Task: estimate the DFT (r2SCAN) result for Zr5Ti7O24 (P2).
Answer: electron effective mass for density of states calculations 8.7 mₑ, effective density of states for electrons at room temperature 6.4e+20 cm^-3, energy separation to the next conduction band 0.00 eV, effective mass (holes) 2.1 mₑ, mdh* 2.0 mₑ and effective density of states in the valence band at room temperature 6.9e+19 cm^-3

Q: What does r2SCAN+rVV10 give for RbFr2SbBr6 (Fm-3m)?
A: The electron effective mass for density of states calculations is 1.4 mₑ, the effective density of states for electrons at room temperature is 4.1e+19 cm^-3, the energy separation to the next conduction band is 0.43 eV, the effective mass (holes) is 1.5 mₑ, the mdh* is 3.4 mₑ and the effective density of states in the valence band at room temperature is 1.6e+20 cm^-3.

Task: estimate the r2SCAN+U result for V2Y2O7 (P-1).
Answer: electron effective mass for density of states calculations 5.0 mₑ, effective density of states for electrons at room temperature 2.8e+20 cm^-3, splitting between the lowest CB and the next like-spin CB 0.01 eV, energy offset to the CBM of the other spin channel 0.48 eV, effective mass (holes) 6.4 mₑ and mdh* 6.3 mₑ

Q: What does DFT (r2SCAN) give for ScBiSr2O6 (R-3)?
A: The electron effective mass for density of states calculations is 1.3 mₑ, the effective density of states for electrons at room temperature is 3.9e+19 cm^-3, the energy separation to the next conduction band is 3.23 eV, the effective mass (holes) is 2.6 mₑ, the mdh* is 10 mₑ and the effective density of states in the valence band at room temperature is 8.1e+20 cm^-3.

Task: estimate the DFT (r2SCAN) result for MgP2 (Cmce).
Answer: electron effective mass for density of states calculations 0.21 mₑ, effective density of states for electrons at room temperature 2.4e+18 cm^-3, energy separation to the next conduction band 0.22 eV, effective mass (holes) 0.72 mₑ, mdh* 0.88 mₑ and effective density of states in the valence band at room temperature 2.1e+19 cm^-3

Task: estimate the r2SCAN+rVV10 result for GaH2Br5 (P1).
Answer: electron effective mass for density of states calculations 0.78 mₑ, effective density of states for electrons at room temperature 1.7e+19 cm^-3, energy separation to the next conduction band 1.73 eV, effective mass (holes) 3.7 mₑ, mdh* 4.9 mₑ and effective density of states in the valence band at room temperature 2.7e+20 cm^-3

Task: estimate the r2SCAN+U result for Ni5Na4O10 (P-1).
Answer: electron effective mass for density of states calculations 9.7 mₑ, effective density of states for electrons at room temperature 7.6e+20 cm^-3, splitting between the lowest CB and the next like-spin CB 0.03 eV, effective mass (holes) 8.0 mₑ, mdh* 12 mₑ and effective density of states in the valence band at room temperature 1.1e+21 cm^-3

Task: estimate the r2SCAN+rVV10 result for GaPH4Cl4 (I41/a).
Answer: electron effective mass for density of states calculations 0.57 mₑ, effective density of states for electrons at room temperature 1.1e+19 cm^-3, energy separation to the next conduction band 0.83 eV, effective mass (holes) 6.0 mₑ, mdh* 9.6 mₑ and effective density of states in the valence band at room temperature 7.5e+20 cm^-3

Q: What does r2SCAN+rVV10 give for TlLiBr4 (I-4)?
A: The electron effective mass for density of states calculations is 0.55 mₑ, the effective density of states for electrons at room temperature is 1e+19 cm^-3, the energy separation to the next conduction band is 3.53 eV, the effective mass (holes) is 2.1 mₑ, the mdh* is 6.0 mₑ and the effective density of states in the valence band at room temperature is 3.7e+20 cm^-3.

Q: What does r2SCAN+rVV10 give for CdHClF2 (P21/m)?
A: The electron effective mass for density of states calculations is 0.35 mₑ, the effective density of states for electrons at room temperature is 5.2e+18 cm^-3, the energy separation to the next conduction band is 1.71 eV, the effective mass (holes) is 1.7 mₑ, the mdh* is 12 mₑ and the effective density of states in the valence band at room temperature is 1.1e+21 cm^-3.

Task: estimate the DFT (r2SCAN) result for NbNpCsO6 (Imma).
Answer: electron effective mass for density of states calculations 1.9 mₑ, effective density of states for electrons at room temperature 6.4e+19 cm^-3, splitting between the lowest CB and the next like-spin CB 0.02 eV, mdh* 39 mₑ, effective density of states in the valence band at room temperature 6.2e+21 cm^-3 and splitting between the top valence band and the next same-spin band 0.00 eV

Q: What does DFT (r2SCAN) give for NbCu3Se3S (R3m)?
A: The electron effective mass for density of states calculations is 2.5 mₑ, the effective density of states for electrons at room temperature is 1e+20 cm^-3, the energy separation to the next conduction band is 0.49 eV, the effective mass (holes) is 0.89 mₑ, the mdh* is 1.0 mₑ and the effective density of states in the valence band at room temperature is 2.7e+19 cm^-3.

Task: estimate the r2SCAN+rVV10 result for BiTlTe2 (R-3m).
Answer: electron effective mass for density of states calculations 0.15 mₑ, effective density of states for electrons at room temperature 1.4e+18 cm^-3, energy separation to the next conduction band 0.55 eV, effective mass (holes) 0.17 mₑ, mdh* 0.41 mₑ and effective density of states in the valence band at room temperature 6.6e+18 cm^-3

Task: estimate the DFT (r2SCAN) result for Cr2YS4 (Imma).
Answer: electron effective mass for density of states calculations 1.2 mₑ, effective density of states for electrons at room temperature 3.4e+19 cm^-3, splitting between the lowest CB and the next like-spin CB 0.00 eV, effective mass (holes) 0.77 mₑ, mdh* 2.5 mₑ and effective density of states in the valence band at room temperature 9.8e+19 cm^-3

Task: estimate the DFT (r2SCAN) result for LuLaO3 (R-3c).
Answer: electron effective mass for density of states calculations 17 mₑ, effective density of states for electrons at room temperature 1.8e+21 cm^-3, energy separation to the next conduction band 0.03 eV, effective mass (holes) 1.2 mₑ, mdh* 1.1 mₑ and effective density of states in the valence band at room temperature 3e+19 cm^-3

Task: estimate the r2SCAN+rVV10 result for Al2Te2Se (Imm2).
Answer: electron effective mass for density of states calculations 0.56 mₑ, effective density of states for electrons at room temperature 1e+19 cm^-3, energy separation to the next conduction band 0.21 eV, effective mass (holes) 0.97 mₑ, mdh* 2.2 mₑ and effective density of states in the valence band at room temperature 8.4e+19 cm^-3

Task: estimate the DFT (r2SCAN) result for Th2MnN4 (I4/mmm).
Answer: electron effective mass for density of states calculations 0.39 mₑ, effective density of states for electrons at room temperature 6e+18 cm^-3, splitting between the lowest CB and the next like-spin CB 0.75 eV, effective mass (holes) 0.49 mₑ, mdh* 2.9 mₑ and effective density of states in the valence band at room temperature 1.2e+20 cm^-3

Q: What does r2SCAN+rVV10 give for Pb2RbCsSb2 (P3m1)?
A: The electron effective mass for density of states calculations is 0.61 mₑ, the effective density of states for electrons at room temperature is 1.2e+19 cm^-3, the energy separation to the next conduction band is 0.06 eV, the effective mass (holes) is 0.37 mₑ, the mdh* is 1.2 mₑ and the effective density of states in the valence band at room temperature is 3.2e+19 cm^-3.

Task: estimate the DFT (r2SCAN) result for NbNa7P4 (Pmn21).
Answer: electron effective mass for density of states calculations 2.1 mₑ, effective density of states for electrons at room temperature 7.8e+19 cm^-3, energy separation to the next conduction band 0.00 eV, effective mass (holes) 1.4 mₑ, mdh* 2.6 mₑ and effective density of states in the valence band at room temperature 1e+20 cm^-3

Q: What does r2SCAN+rVV10 give for SrGeSe3 (C2/m)?
A: The electron effective mass for density of states calculations is 0.34 mₑ, the effective density of states for electrons at room temperature is 4.9e+18 cm^-3, the energy separation to the next conduction band is 0.07 eV, the effective mass (holes) is 0.84 mₑ, the mdh* is 0.83 mₑ and the effective density of states in the valence band at room temperature is 1.9e+19 cm^-3.

Task: estimate the DFT (r2SCAN) result for NbTaNa2N4 (P2/m).
Answer: electron effective mass for density of states calculations 1.0 mₑ, effective density of states for electrons at room temperature 2.5e+19 cm^-3, energy separation to the next conduction band 0.05 eV, effective mass (holes) 0.42 mₑ, mdh* 1.5 mₑ and effective density of states in the valence band at room temperature 4.5e+19 cm^-3

Task: estimate the r2SCAN+rVV10 result for ZrCuNaTe3 (Pnma).
Answer: electron effective mass for density of states calculations 1.4 mₑ, effective density of states for electrons at room temperature 4.3e+19 cm^-3, energy separation to the next conduction band 0.00 eV, effective mass (holes) 0.52 mₑ, mdh* 1.6 mₑ and effective density of states in the valence band at room temperature 5e+19 cm^-3

Q: What does DFT (r2SCAN) give for FeAcN2 (P3121)?
A: The electron effective mass for density of states calculations is 2.3 mₑ, the effective density of states for electrons at room temperature is 8.7e+19 cm^-3, the splitting between the lowest CB and the next like-spin CB is 0.00 eV, the effective mass (holes) is 5.9 mₑ, the mdh* is 15 mₑ and the effective density of states in the valence band at room temperature is 1.5e+21 cm^-3.

Task: estimate the r2SCAN+rVV10 result for C2H5ClN4 (P21/c).
Answer: electron effective mass for density of states calculations 6.8 mₑ, effective density of states for electrons at room temperature 4.5e+20 cm^-3, energy separation to the next conduction band 0.00 eV, effective mass (holes) 20 mₑ, mdh* 12 mₑ and effective density of states in the valence band at room temperature 1.1e+21 cm^-3

Task: estimate the DFT (r2SCAN) result for shirokshinite (Mg2NaKSi4O10F2).
Answer: electron effective mass for density of states calculations 0.50 mₑ, effective density of states for electrons at room temperature 9e+18 cm^-3, energy separation to the next conduction band 1.31 eV, effective mass (holes) 11 mₑ, mdh* 10 mₑ and effective density of states in the valence band at room temperature 8.5e+20 cm^-3

Q: What does r2SCAN+U give for K2CoCr4O14·2H2O (P-1)?
A: The electron effective mass for density of states calculations is 8.5 mₑ, the effective density of states for electrons at room temperature is 6.2e+20 cm^-3, the splitting between the lowest CB and the next like-spin CB is 0.01 eV, the energy offset to the CBM of the other spin channel is 0.01 eV, the mdh* is 11 mₑ and the effective density of states in the valence band at room temperature is 9.2e+20 cm^-3.

Task: estimate the DFT (r2SCAN) result for chalcopyrite ZnSnP2 (I-42d).
Answer: electron effective mass for density of states calculations 0.10 mₑ, effective density of states for electrons at room temperature 8.4e+17 cm^-3, energy separation to the next conduction band 0.32 eV, effective mass (holes) 0.41 mₑ, mdh* 1.3 mₑ and effective density of states in the valence band at room temperature 3.8e+19 cm^-3

Q: What does r2SCAN+rVV10 give for C10H14CuO4 (P21/c)?
A: The electron effective mass for density of states calculations is 10 mₑ, the effective density of states for electrons at room temperature is 8.3e+20 cm^-3, the splitting between the lowest CB and the next like-spin CB is 0.00 eV, the energy offset to the CBM of the other spin channel is 1.13 eV, the effective mass (holes) is 21 mₑ and the mdh* is 11 mₑ.

Q: What does DFT (r2SCAN) give for PuCuTlS3 (Cmcm)?
A: The electron effective mass for density of states calculations is 5.8 mₑ, the effective density of states for electrons at room temperature is 3.5e+20 cm^-3, the splitting between the lowest CB and the next like-spin CB is 0.00 eV, the energy offset to the CBM of the other spin channel is 1.25 eV, the effective mass (holes) is 2.9 mₑ and the mdh* is 3.5 mₑ.

Task: estimate the DFT (r2SCAN) result for MnZn4Se5 (Cm).
Answer: electron effective mass for density of states calculations 0.17 mₑ, effective density of states for electrons at room temperature 1.8e+18 cm^-3, splitting between the lowest CB and the next like-spin CB 0.78 eV, effective mass (holes) 0.90 mₑ, mdh* 1.4 mₑ and effective density of states in the valence band at room temperature 4.3e+19 cm^-3

Q: What does DFT (r2SCAN) give for CrCoLi2S4 (C2/m)?
A: The electron effective mass for density of states calculations is 2.2 mₑ, the effective density of states for electrons at room temperature is 8e+19 cm^-3, the splitting between the lowest CB and the next like-spin CB is 0.00 eV, the effective mass (holes) is 3.1 mₑ, the mdh* is 7.8 mₑ and the effective density of states in the valence band at room temperature is 5.4e+20 cm^-3.

Q: What does r2SCAN+rVV10 give for C7H3N2NaO6 (P3121)?
A: The electron effective mass for density of states calculations is 8.4 mₑ, the effective density of states for electrons at room temperature is 6.1e+20 cm^-3, the energy separation to the next conduction band is 0.00 eV, the mdh* is 24 mₑ, the effective density of states in the valence band at room temperature is 2.9e+21 cm^-3 and the ΔE(VB1–VB2) is 0.00 eV.